Computed values

Task: estimate the r2SCAN+rVV10 result for monoclinic TbAlGe2O7 [P21/c, no. 14] (remark: 4f moments left out).
Answer: net magnetic moment 0.00 μB/formula unit

Task: estimate the r2SCAN result for monoclinic FeGaO4 [P21/c, no. 14].
Answer: total magnetization 0.00 μB per formula unit